[r2SCAN meta-GGA] Hg3Ga3SbAs2Te3 (Cm, monoclinic): mean distance from Sb to its 4 nearest neighbours = 2.715 Å, mean distance from As to its 4 nearest neighbours = 2.547 Å
[r2SCAN meta-GGA] Ba3NiRu2Ir3Sb5As (P1, triclinic): mean distance from Sb to its 4 nearest neighbours = 2.588 Å